crystal; space group; case; theory; result; experiment
In₂Te₂S; #12; -; r2SCAN + SOC; intrinsic carrier density at 900 K 1.7e+16 cm⁻³; -
Ti6SnBi; Amm2; -; r2SCAN; "Bi 6s orbital occupancy per atom 1.6; barycentre of the filled part of the Bi 6s band referenced to the Fermi energy -12.29 eV; Bi 6p orbital occupancy per atom 3.8; barycentre of the filled part of the Bi 6p band referenced to the Fermi energy -4.06 eV"; -
CoRu₇; #225; ε_biax = +1.6% in the (001) plane; GFN1-xTB (tight binding); "E_strain 9.110 meV/atom; average in-plane stress (σ_xx + σ_yy)/2 (tensile > 0) 5.629 GPa"; -
gamma-AlTi; #123; -; r2SCAN+DMFT at 600 K with a fixed double counting, paramagnetic; "DMFT gap in the paramagnetic phase 0.0 eV; DMFT mass enhancement 1/Z 1.25; Sommerfeld parameter γ per f.u. in dynamical mean-field theory (DMFT) 4.8 mJ/(mol K²); largest equal-time local moment along one axis in DMFT 1.63 μB; DMFT long-time local moment along one axis in the paramagnetic state, maximum over sites 0.24 μB"; AlTi (phase not stated): band gap = 0 eV (metallic, no gap)
Pb₂SrSe₃; #71; -; PBEsol; "mean electronic dielectric constant ε_∞ 12.59; n_avg (long-wavelength limit, mean over directions) 3.549"; -
BaSnS2; P21/c; (001) surface, ending in S over Sn, from the bulk band edges; r2SCAN+rVV10; CBM depth below vacuum 2.44 eV; -
TiHfBS; #186; -; rev-vdW-DF2; electronic DOS in a window of about ±0.2 eV centered on the Fermi energy 0.474 states/eV per atom; -
Sc₂CaTe₄; #63; -; r2SCAN+rVV10; "E_above_hull 41 meV/atom; cohesive energy E_c 4.49 eV per atom; calculated density 5.13 g/cm³; DFT+SOC formation energy -1.531 eV per atom"; -